With PBEsol, we obtain for Zr8C3N5 in Cm a volume of the conventional unit cell of 388.9 Å³, a number of formula units Z of 2 and a volume per atom of 12.15 Å³.
With PBEsol, we obtain for WP in P-6m2 a volume of the conventional unit cell (2 atoms) of 28.55 Å³.
Calculations on Fe3CoSn8 in P422 with r2SCAN (remark: not the ground state) yield a volume of the conventional unit cell (12 atoms) of 230.9 Å³ and a volume per atom of 19.25 Å³.
Calculations on Bi2Eu in Cmcm with r2SCAN+rVV10 yield a volume of the conventional unit cell of 374.0 Å³, a number of atoms in the cell of 12 and a volume per atom of 31.17 Å³.
With PET-MAD-S 1.6 (machine-learned potential), we obtain for Zn2Au2YMg in P-3m1 a volume of the conventional unit cell of 113.3 Å³ and a number of atoms in the cell of 6.
With r2SCAN+rVV10, we obtain for ordered ZnGe0.5Si0.5As2 in C2 a volume of the conventional unit cell of 695.7 Å³ and a number of atoms in the cell of 32.
With HSE06, we obtain for Al2Cu2SeS3 in C2 a volume of the conventional unit cell of 311.0 Å³ and a number of formula units Z of 2.
With HSE06, we obtain for ordered MnAs3.5P0.5 in P1 a volume of the conventional unit cell (10 atoms) of 173.2 Å³.